monoclinic Ga<sub>2</sub>SbSe in C2/m | PBEsol | lattice constant a 6.703 Å | lattice constant b 3.879 Å | lattice constant c 7.005 Å | density 6.548 g/cm³ | mean distance to the nearest neighbour 2.766 Å | mean distance from Se to its 6 nearest neighbours 2.747 Å
orthorhombic Ir<sub>4</sub>FeRu in Pmmm | r²SCAN | lattice constant a 2.699 Å | lattice constant b 3.796 Å | lattice constant c 8.071 Å
C-type lutetium pyrosilicate, Ag-on-Lu substitution, 1 in 6 | HSE06 | lattice constant a 6.730 Å | lattice constant b 8.836 Å | lattice constant c 4.730 Å | mean distance from the doped site to its 6 nearest neighbours 2.195 Å | change in volume per atom -0.862 %
trigonal Zn<sub>2</sub>BeTe<sub>3</sub> in P3m1, at 1.5 GPa | HSE06 | lattice constant a 4.185 Å | lattice constant c 10.30 Å | density 5.556 g/cm³ | mean distance to the nearest neighbour 2.525 Å | shortest distance from Te to its first shell of neighbours 2.415 Å | longest distance from Te to its first shell of neighbours 2.628 Å